Computed values

CaTi₂O₅ (space group Cmcm) was studied in DFT-r2SCAN, where its stiffness matrix element C11 equals 263 GPa, its stiffness matrix element C12 equals 149 GPa, its stiffness matrix element C13 equals 106 GPa, its stiffness matrix element C22 equals 197 GPa, its stiffness matrix element C23 equals 91.8 GPa and its stiffness matrix element C33 equals 210 GPa.